Simulation summary

Cs2TlCu2Cl7 (I4/mmm) | r²SCAN+rVV10 | energy above hull 32 meV/atom | cohesive energy 3.18 eV/atom | states at Fermi level 0.19 per eV per atom | unenhanced Sommerfeld coefficient 5.5 mJ/(mol K²) | density 4.51 g/cm³ | formation energy with spin-orbit coupling -1.387 eV/atom
orthorhombic In₃Pd₂Mg (Cmcm) | r²SCAN | energy above hull 18 meV/atom | cohesive energy 3.36 eV/atom | states at Fermi level 0.22 per eV per atom | unenhanced Sommerfeld coefficient 3.12 mJ/(mol K²) | density 7.76 g/cm³